| Crystal | Symmetry | Theory | Longitudinal speed of sound in a polycrystal [km/s] | Transverse speed of sound in a polycrystal [km/s] | Elastic Debye temperature [K] |
|---|---|---|---|---|---|
| TaTi3C | Pm-3m | MACE-MPA-0 (machine-learned potential) | 5.461 | 2.722 | 370.9 |
| Zr3MgAs | Pm-3m | MACE-MPA-0 (machine-learned potential) | 4.980 | 2.484 | 281.5 |
| InY3S | Pm-3m | PET-MAD-S 1.6 (machine-learned potential) | 4.942 | 2.711 | 298.0 |